## F-43m GaAs (110) on top of R-3 CaSnF<sub>6</sub> (01-12)
r²SCAN+rVV10 with HSE06 band edges results
valence band offset (GaAs relative to CaSnF<sub>6</sub>): 6.53 eV
conduction band offset (GaAs relative to CaSnF<sub>6</sub>): -0.13 eV

## Fd-3m Si (110) on top of F-43m CdTe (110)
r²SCAN+rVV10 with HSE06 band edges results
valence band offset (Si relative to CdTe): 0.84 eV
conduction band offset (Si relative to CdTe): 0.66 eV
measured: the interface of Si with CdTe: valence band offset 0.75 eV (in size, amorphous Si on cleaved CdTe, photoemission), conduction band offset 0.42 eV (Si's edge is the higher, amorphous Si on cleaved CdTe, photoemission)

## I4/mmm Bi2O2Se(101) on C2/m HgCdO2(010)
r²SCAN+rVV10 with HSE06 band edges results
valence band offset (Bi<sub>2</sub>O<sub>2</sub>Se relative to HgCdO<sub>2</sub>): 1.28 eV

## I-42d ZnSnAs<sub>2</sub> (110) on top of Fd-3m Ge (110)
HSE06 results
remark: not checked against measurements
valence band offset (ZnSnAs<sub>2</sub> relative to Ge): -0.46 eV
conduction band offset (ZnSnAs<sub>2</sub> relative to Ge): -0.51 eV

## P4<sub>2</sub>/mnm SnO<sub>2</sub> (110) on top of P6<sub>3</sub>/m Ca<sub>5</sub>P<sub>3</sub>O<sub>12</sub>F (11-20)
r²SCAN+rVV10 with HSE06 band edges results
valence band offset (SnO<sub>2</sub> relative to Ca<sub>5</sub>P<sub>3</sub>O<sub>12</sub>F): 0.37 eV
conduction band offset (SnO<sub>2</sub> relative to Ca<sub>5</sub>P<sub>3</sub>O<sub>12</sub>F): -4.33 eV

## Fd-3m Si(110) on Cmcm Sr2Ta2O7(010), fit 2
r²SCAN+rVV10 with HSE06 band edges results
valence band offset (Si relative to Sr<sub>2</sub>Ta<sub>2</sub>O<sub>7</sub>): 3.54 eV
conduction band offset (Si relative to Sr<sub>2</sub>Ta<sub>2</sub>O<sub>7</sub>): 0.297 eV

## I23 Bi<sub>12</sub>SiO<sub>20</sub> (100) on top of P4<sub>2</sub>/nmc ZrO<sub>2</sub> (001), lattice match 2
r²SCAN+rVV10 with HSE06 band edges results
valence band offset (Bi<sub>12</sub>SiO<sub>20</sub> relative to ZrO<sub>2</sub>): 1.01 eV
conduction band offset (Bi<sub>12</sub>SiO<sub>20</sub> relative to ZrO<sub>2</sub>): -1.31 eV

## P6<sub>3</sub>/mmc K<sub>3</sub>Bi (0001) on top of R-3c Al<sub>2</sub>O<sub>3</sub> (01-12)
r²SCAN+rVV10 with HSE06 band edges results
valence band offset (K<sub>3</sub>Bi relative to Al<sub>2</sub>O<sub>3</sub>): 4.59 eV
conduction band offset (K<sub>3</sub>Bi relative to Al<sub>2</sub>O<sub>3</sub>): -3.44 eV

## F-43m YNiSb (100) on top of I-42m Cu<sub>2</sub>CdSiTe<sub>4</sub> (001)
r²SCAN+rVV10 with HSE06 band edges results
valence band offset (YNiSb relative to Cu<sub>2</sub>CdSiTe<sub>4</sub>): 0.832 eV
conduction band offset (YNiSb relative to Cu<sub>2</sub>CdSiTe<sub>4</sub>): 0.0930 eV

## Fm-3m KF(100) on Pnma CsPbBr3(010)
r²SCAN+rVV10 with HSE06 band edges results
valence band offset (KF relative to CsPbBr<sub>3</sub>): -3.45 eV
conduction band offset (KF relative to CsPbBr<sub>3</sub>): 3.28 eV

## Fd-3m C(100) on P63/mmc AgAlO2(11-20)
r²SCAN+rVV10 with HSE06 band edges results
valence band offset (C relative to AgAlO<sub>2</sub>): 0.908 eV
conduction band offset (C relative to AgAlO<sub>2</sub>): 3.34 eV

## P63/mmc InGaO3(11-20) on P-4m2 InGaP2(100) [zincblende (110)]
r²SCAN+rVV10 with HSE06 band edges results
valence band offset (InGaO<sub>3</sub> relative to InGaP<sub>2</sub>): -2.59 eV
conduction band offset (InGaO<sub>3</sub> relative to InGaP<sub>2</sub>): -1.07 eV

## P63mc BeO(10-10) on P4/nmm LaCuOSe(100)
r²SCAN+rVV10 with HSE06 band edges results
valence band offset (BeO relative to LaCuOSe): -3.20 eV
conduction band offset (BeO relative to LaCuOSe): 3.77 eV

## P-3m1 Hf2N2S(01-11) on I-42d CuInSe2(101)
r²SCAN+rVV10 with HSE06 band edges results
valence band offset (Hf<sub>2</sub>N<sub>2</sub>S relative to CuInSe<sub>2</sub>): -0.281 eV
conduction band offset (Hf<sub>2</sub>N<sub>2</sub>S relative to CuInSe<sub>2</sub>): 0.727 eV

## P4<sub>3</sub>2<sub>1</sub>2 SiO<sub>2</sub> (101) on top of C2/m Gd<sub>3</sub>BiO<sub>3</sub> (100)
r²SCAN+rVV10 with HSE06 band edges results
remark: 4f levels left out
valence band offset (SiO<sub>2</sub> relative to Gd<sub>3</sub>BiO<sub>3</sub>): -6.13 eV
conduction band offset (SiO<sub>2</sub> relative to Gd<sub>3</sub>BiO<sub>3</sub>): 0.84 eV

## R-3m B(11-20) on F-43m ZnSe(110)
r²SCAN+rVV10 with HSE06 band edges results
valence band offset (B relative to ZnSe): 1.20 eV
conduction band offset (B relative to ZnSe): 0.91 eV